Cd2Sn2As3N (C2) by r2SCAN -> unit cell volume (Z = 2) 391.5 Å³
CuNi5O8 (F-43m) by SevenNet-0 (machine-learned potential) -> conventional cell volume (56 atoms) 572.2 Å³, volume per atom 10.22 Å³
hafnium titanium silicide Hf2TiSi6 (C222) by r2SCAN -> cell volume V (Z = 2) 276.8 Å³, volume per atom 15.38 Å³
TiS (P-6m2) by PET-OMat-S (machine-learned potential) -> conventional cell volume 29.83 Å³, number of formula units Z 1
HfSi2P4 (R3m) by r2SCAN -> unit cell volume (hexagonal axes, Z = 3) 440.2 Å³, volume per atom 20.96 Å³
calcium platinum oxide Ca3PtO6 (R-3) by r2SCAN -> conventional cell volume (hexagonal axes, Z = 6) 832.2 Å³
cesium rubidium selenide CsRbSe2 (Imm2) by r2SCAN -> unit cell volume 367.8 Å³, number of formula units Z 2
Pb (Fm-3m) by PET-MAD-S 1.6 (machine-learned potential) -> unit-cell volume 125.1 Å³, number of atoms in the cell 4, volume per atom 31.27 Å³
Cr4FeB3 (I4/mcm) by r2SCAN -> cell volume V 290.2 Å³, number of atoms in the cell 32
LaBeAl (P-6m2) by r2SCAN -> unit cell volume (Z = 1) 68.40 Å³, volume per atom 22.80 Å³
Hg2CdTe3 (Imm2) by PET-OMAD-S (machine-learned potential) -> conventional cell volume 414.1 Å³, number of formula units Z 2, volume per atom 34.51 Å³
vanadium chromium manganese silicide V2CrMnSi (R3m) by r2SCAN -> unit cell volume (hexagonal axes) 189.1 Å³, number of formula units Z 3
strontium hafnium titanium oxide Sr3HfTi2O9 (P-3m1) by r2SCAN -> volume of the conventional unit cell 188.7 Å³, number of atoms in the cell 15
La3Ni (Cmcm) by r2SCAN -> cell volume 499.8 Å³, number of atoms in the cell 16, volume per atom 31.24 Å³
intermetallic Ni3AuIn5Sn3 (Cm) by r2SCAN -> unit cell volume (Z = 2) 494.9 Å³
scandium tin sulfide Sc6Sn2S (P-3m1) by r2SCAN -> cell volume (Z = 1) 198.0 Å³
MgPd3Sn3 (R-3) by r2SCAN -> unit-cell volume (hexagonal axes, Z = 6) 866.0 Å³
indium gallium aluminum phosphide In4GaAlP6 (P3m1) by r2SCAN -> unit cell volume 287.1 Å³, number of formula units Z 1
intermetallic Nb4W2Mo3 (P-3m1) by PBEsol -> unit cell volume (Z = 1) 146.6 Å³
21R-SiC (R3m) by PET-MAD-S 1.6 (machine-learned potential) -> unit cell volume (hexagonal axes) 434.8 Å³, number of formula units Z 21, volume per atom 10.35 Å³
mercury tantalum oxide HgTa2O6 (Imm2) by MACE-MPA-0 (machine-learned potential) -> unit cell volume (18 atoms) 243.1 Å³
intermetallic VMn (Pm-3m) by WC -> volume of the unit cell 23.03 Å³, number of atoms in the cell 2
Ge2BiGaTe5 (Cm) by PBEsol -> unit cell volume 543.3 Å³, number of atoms in the cell 18, volume per atom 30.18 Å³
titanium germanide Ti2Ge (P4/nmm) by r²SCAN+SOC -> unit cell volume (6 atoms) 97.46 Å³